crystal	symmetry	case	theory	remark	result
RbK2PdF5	P4/mbm, No. 127	free holes	HSE06 + spin-orbit coupling	The holes are so heavy that they may hop rather than move in bands, which the calculation assumes	thermoelectric power at 300 K and a carrier density of 1e+18 cm⁻³ 819 μV K⁻¹; thermoelectric power at 300 K and a carrier density of 1e+19 cm⁻³ 620 μV K⁻¹; thermoelectric power at 300 K and a carrier density of 1e+20 cm⁻³ 422 μV K⁻¹; thermoelectric power at 300 K and a carrier density of 1e+21 cm⁻³ 221 μV K⁻¹
Ba2Zn	I4/mmm, No. 139	-	vdW-DF3-opt2	-	energy barrier for interlayer sliding 8.50 meV/Å²; barrier height for layer gliding (at the higher-barrier gap where there are two) 8.50 meV/Å²
alpha-ThSi2-type AmSi2	-	-	r²SCAN	-	optical dielectric constant (real part, 633 nm) 1.1; optical dielectric constant (imaginary part, 633 nm) 22
(010) SrMgF4 surface	Cmcm, No. 63	outermost layer 2 F, subsurface Sr	r²SCAN	-	outward displacement of the outermost F atoms relative to the slab centre -0.13 Å